According to G₀W₀@r2SCAN, dititanium trioxide (Ti<sub>2</sub>O<sub>3</sub>) [Pbcn, #60] (start: r²SCAN) has an energy separation between spin-up and spin-down conduction band edges from one-shot GW on r2SCAN of 0.00 eV and a spin splitting ΔE<sub>VBM</sub> (G₀W₀/r²SCAN) of 0.00 eV.